DFT results

crystal; space group; theory; remark; result
Mn₄Fe₁₀Si₄Bi₅; Cmmm, No. 65; DFT (r2SCAN); -; magnetic moment 38.23 μB/formula unit
Y₃N₂; R3̄m, No. 166; DFT (r2SCAN); the magnetic order is undecided; magnetic moment per formula unit 0.16 μB